Calculated properties

HSE06 predicts that sulvanite-type Cu₃NbTe₄ has a computed smallest direct band-gap energy E_g,dir of 2.02 eV.

HSE06 predicts that WSeBr4 (P21) has a computed smallest direct band-gap energy E_g,dir of 2.04 eV.

HSE06 predicts that Cu₂As₃P (P1̄) has a computed smallest direct band-gap energy E_g,dir of 1.25 eV.

HSEsol predicts that Ba₃GeCl₂ (Fddd) (spin-restricted) has a computed smallest direct band-gap energy E_g,dir of 0.41 eV and a density of 4.28 g/cm^3.

HSE06+D3 predicts that Sb₂S₂ICl (Pmc2₁) has a computed smallest direct band-gap energy E_g,dir of 2.37 eV, a density of 5.02 g/cm^3 and an E_hull (compound itself excluded from the hull) of 5 meV per atom.

HSE06 predicts that BiCdO₃ (R3) has a computed smallest direct band-gap energy E_g,dir of 2.18 eV.

HSE06 predicts that LiBH₄ (P4₂/nmc) has a computed smallest direct band-gap energy E_g,dir of 7.09 eV.

r2SCAN predicts that CsPdGaSe₃ (Cmcm) has a computed smallest direct band-gap energy E_g,dir of 1.26 eV.

HSE06 predicts that SrCaAg₂As₂ (P3̄m1) has a computed smallest direct band-gap energy E_g,dir of 0.31 eV, a density of 5.75 g/cm^3 and an E_hull (compound itself excluded from the hull) of 21 meV per atom.

HSE06 gives Lu₂NCl₃ (P2₁/m) a computed smallest direct band-gap energy E_g,dir of 4.47 eV, a density of 5.67 g/cm^3 and an E_hull (compound itself excluded from the hull) of 57 meV per atom.

r2SCAN predicts that Ho₃Ag₂F₁₁ (Pm) (remark: 4f levels left out) has a computed smallest direct band-gap energy E_g,dir of 3.35 eV.

r2SCAN+rVV10 gives Cs2CaSiTe4 (I-42m) a computed smallest direct band-gap energy E_g,dir of 1.99 eV.